| Formula | Symmetry | Theory | Result |
|---|---|---|---|
| MgGa₈Al₂ | Cmmm | DFT (r2SCAN) | shortest Ga–Al bond length 2.66 angstrom; shortest Mg–Ga bond length 2.83 angstrom |
| Sc₂AgAu | P4/mmm | DFT (r2SCAN) | shortest Sc–Au bond length 2.93 angstrom; shortest Sc–Ag bond length 2.96 angstrom |
| Pd5Cu2Sn | I4/mmm | DFT (r2SCAN) | shortest Pd–Cu bond length 2.69 angstrom; nearest-neighbour Pd–Pd distance 2.69 angstrom; shortest Pd–Sn bond length 2.69 angstrom |
| BaRhGe₂ | Cmcm | DFT (r2SCAN) | shortest Rh–Ge bond length 2.48 angstrom; shortest Ba–Ge bond length 3.35 angstrom |